monoclinic CuAu5Se3 in C2/m
functional: r²SCAN+rVV10
cell volume: 3054 Å³
number of atoms in the cell: 144

LaPd in Cmcm
functional: PBEsol
unit-cell volume: 196.2 Å³
number of atoms in the cell: 8

tetragonal YAgHg2F8 in I4/mmm
functional: r²SCAN
cell volume: 340.6 Å³
number of atoms in the cell: 24
volume per atom: 14.19 Å³

CoTi2O2(PO4)2 in P21/c
functional: r²SCAN+U
unit-cell volume: 347.1 Å³
number of formula units Z: 2
volume per atom: 11.57 Å³

rhombohedral Pd in R-3m
functional: r²SCAN
conventional cell volume (hexagonal axes, 9 atoms): 135.2 Å³
volume per atom: 15.03 Å³

tetragonal rutile SnO2
functional: r²SCAN
cell volume: 72.87 Å³
number of atoms in the cell: 6

tetragonal RbSn2Br5 in I4/mcm
functional: PBE0
conventional cell volume: 1115 Å³
number of formula units Z: 4

hexagonal NaCaLaH6 in P-6
functional: r²SCAN+rVV10
unit-cell volume: 112.2 Å³
number of formula units Z: 1
volume per atom: 12.47 Å³

rhombohedral In2CoNiSb2 in R3m
functional: r²SCAN+rVV10
volume of the conventional unit cell (hexagonal axes): 348.6 Å³
number of formula units Z: 3
volume per atom: 19.37 Å³

LaHfFe2 in P21/m
functional: r²SCAN
volume of the conventional unit cell: 798.4 Å³
number of formula units Z: 10

triclinic Bi3Nb12WO36 in P1
functional: r²SCAN
volume of the conventional unit cell (Z = 1): 671.8 Å³

tetragonal HgAs2 in P43212
functional: r²SCAN
volume of the unit cell: 316.7 Å³
number of formula units Z: 4

Ti2MnRh2CuGa2 in P-4m2
functional: PBEsol
volume of the unit cell (8 atoms): 106.0 Å³

tetragonal SrTh2N2F4 in I4/mmm
functional: r²SCAN+rVV10
unit cell volume: 285.8 Å³
number of atoms in the cell: 18

monoclinic BaAu2Sb2 in P21/m
functional: PBEsol
unit cell volume (10 atoms): 258.3 Å³
volume per atom: 25.83 Å³

orthorhombic BaGd2NiO5 in Immm
functional: r²SCAN+U
unit-cell volume (Z = 2): 253.8 Å³
volume per atom: 14.10 Å³

monoclinic ordered Zr0.5Ti0.5S0.5Se1.5 in Cm
functional: r²SCAN+D3(BJ)
volume of the unit cell (12 atoms): 278.0 Å³

LiCuHgSnS4 in I-4
functional: AM05
volume of the conventional unit cell: 350.6 Å³
number of formula units Z: 2

Hg7S3SeTe3 in R3m
functional: r²SCAN
unit-cell volume (hexagonal axes): 1278 Å³
number of atoms in the cell: 42

SnGe in P63mc
functional: LDA
volume of the unit cell: 112.4 Å³
number of atoms in the cell: 4

monoclinic GeHf3O8 in P2/m
functional: r²SCAN
conventional cell volume (12 atoms): 139.7 Å³
volume per atom: 11.64 Å³

tetragonal AgCu2Cl3 in I-4m2
functional: PBEsol
volume of the conventional unit cell (12 atoms): 246.4 Å³

Pd9B in P-31m
functional: r²SCAN
unit-cell volume (10 atoms): 143.1 Å³

TiSiC2 in P3m1
functional: HSE06
volume of the conventional unit cell (4 atoms): 46.05 Å³

monoclinic IrSbAs in P21/c
functional: r²SCAN
cell volume V (12 atoms): 238.9 Å³

monoclinic TlGd4Al3Ta2O16 in P21/c
functional: r²SCAN+rVV10
conventional cell volume (Z = 2): 621.9 Å³
volume per atom: 11.96 Å³

tetragonal TiPtAl2 in P4/mmm
functional: PBEsol
unit cell volume: 60.19 Å³
number of atoms in the cell: 4

TiTaWRu3 in P3m1
functional: optB86b-vdW
cell volume (6 atoms): 90.18 Å³

tetragonal YbCr2Si2 in I4/mmm
functional: PBEsol
conventional cell volume: 149.4 Å³
number of formula units Z: 2

rhombohedral Pb2Si4CGe5 in R3
functional: PET-OMat-S (machine-learned potential)
unit cell volume (hexagonal axes): 772.2 Å³
number of formula units Z: 3
volume per atom: 21.45 Å³

W3TlO9 in P6mm
functional: PET-OMat-S (machine-learned potential)
unit cell volume: 190.9 Å³
number of formula units Z: 1

monoclinic As4Se4I3Br in Cm
functional: r²SCAN+D3(BJ)
cell volume V: 710.6 Å³
number of formula units Z: 2